DFT results

crystal  space group  system  functional  lowest optical phonon frequency at Γ (imaginary shown as negative) [1/cm]
Al2GaAsSb2  Imm2, orthorhombic  at 4.5 GPa  DFT-r2SCAN  62.83